Task: estimate the r2SCAN meta-GGA result for GeHf2O8Sn (Cm).
Answer: conventional cell volume 323.1 Å³ and number of formula units Z 2

Q: What does DFT (PBEsol) give for HfO4Ti (Pmn21)?
A: The conventional cell volume is 223.5 Å³, the number of atoms in the cell is 12 and the volume per atom is 18.63 Å³.

Q: What does r2SCAN+D4 give for Mo5Te2Se6 (Cmce)?
A: The conventional cell volume (Z = 4) is 1047 Å³ and the volume per atom is 20.13 Å³.

Q: What does PBE0 give for Ca12RuV7O32 (P1)?
A: The conventional cell volume (52 atoms) is 684.3 Å³.

Task: estimate the r2SCAN meta-GGA result for La3Mn2N5 (Immm) (remark: not the ground state; doubtful).
Answer: conventional cell volume (Z = 2) 290.9 Å³

Task: estimate the r2SCAN meta-GGA result for Cd3Hg2S2Te3 (R3m).
Answer: conventional cell volume (hexagonal axes, 30 atoms) 937.7 Å³

Q: What does DFT (PBEsol) give for IrLa2Pd (Amm2)?
A: The conventional cell volume (Z = 2) is 188.9 Å³ and the volume per atom is 23.61 Å³.

Task: estimate the r2SCAN meta-GGA result for AlB3N4 (R3m).
Answer: conventional cell volume (hexagonal axes) 168.0 Å³, number of formula units Z 3 and volume per atom 7.001 Å³

Task: estimate the vdW-DF2 result for NOTi4 (I41md).
Answer: conventional cell volume (Z = 4) 313.0 Å³

Task: estimate the DFT (PBEsol) result for Cr2Ta3 (I4/mmm).
Answer: conventional cell volume (Z = 2) 150.2 Å³

Q: What does r2SCAN meta-GGA give for As2Mo (P63/mmc)?
A: The conventional cell volume is 114.7 Å³ and the number of atoms in the cell is 6.

Task: estimate the SevenNet-0+D3(BJ) (machine-learned potential) result for BaHfN2 (I-42d).
Answer: conventional cell volume (16 atoms) 308.6 Å³